At the DFT-LDA level, NiMnSb (space group I-4m2) (remark: not the ground state) shows a volume of the unit cell (Z = 2) of 95.17 Å³.
At the PET-MAD-S 1.6 (machine-learned potential) level, rock-salt zirconium nitride shows a cell volume V of 97.31 Å³ and a number of formula units Z of 4.
At the PBE+U level, VHgTl4O5 (space group Cmcm, No. 63) shows a unit-cell volume of 856.2 Å³ and a number of atoms in the cell of 44.
At the r2SCAN meta-GGA level, chalcopyrite copper aluminum diselenide (space group I-42d, No. 122) shows a conventional cell volume of 345.8 Å³ and a number of atoms in the cell of 16.
According to PET-OMat-S (machine-learned potential), Bi2Mg2Ba2O (space group P63/mmc, No. 194) has a cell volume of 430.4 Å³ and a number of atoms in the cell of 14.
According to MACE-MPA-0 (machine-learned potential), LaZrNO2 (space group Pmma) has a cell volume V (10 atoms) of 146.7 Å³.
According to DFT-LDA, InGa3Se4 (space group P3m1) has a unit cell volume of 197.4 Å³ and a number of atoms in the cell of 8.
At the r²SCAN+rVV10 level, Sn2Hf5Se12 (space group C2/m, No. 12) shows a cell volume (Z = 2) of 1073 Å³.
According to DFT (PBE), W2MoO9 (space group Cmmm, No. 65) has a volume of the unit cell of 364.1 Å³, a number of formula units Z of 2 and a volume per atom of 15.17 Å³.
At the r2SCAN meta-GGA level, PdScF6 (space group P-1) shows a volume of the unit cell of 108.2 Å³ and a number of atoms in the cell of 8.
According to PET-OMat-S (machine-learned potential), GaFe2Mn (space group P4/mmm, No. 123) (remark: not the ground state) has a volume of the unit cell (8 atoms) of 97.93 Å³.
According to MACE-MPA-0 (machine-learned potential), K2ScInCl6 (space group R-3) has a volume of the unit cell (hexagonal axes) of 970.6 Å³ and a number of atoms in the cell of 30.